| Formula | Symmetry | Method | Remark | Result |
|---|---|---|---|---|
| orthorhombic PtSiS | Pca21 | MACE-MPA-0 (machine-learned potential) | - | cell volume V (12 atoms) 200.3 Å³; volume per atom 16.69 Å³ |
| tetragonal Rh4VMg3 | P4/mmm | DFT-PBEsol | - | cell volume V (8 atoms) 112.9 Å³ |
| monoclinic Cs2TeS4 | C2/m | r²SCAN+rVV10 | - | cell volume V (Z = 2) 448.8 Å³; volume per atom 32.06 Å³ |
| monoclinic RuNi3MgLi3O8 | P2 | hybrid DFT (HSE06) | - | cell volume V (Z = 1) 145.4 Å³ |
| tetragonal AlMn | P4/mmm | DFT (r2SCAN) | doubtful | cell volume V (2 atoms) 27.80 Å³; volume per atom 13.90 Å³ |
| monoclinic SiS2 | P21/c | r²SCAN+rVV10 | - | cell volume V 1170 Å³; number of formula units Z 16 |
| sphalerite-type CdSe | - | DFT (LDA) | - | cell volume V (8 atoms) 215.8 Å³ |
| Ni4Bi3AsP4 | P1 | PET-OMat-S (machine-learned potential) | - | cell volume V 211.0 Å³; number of formula units Z 1 |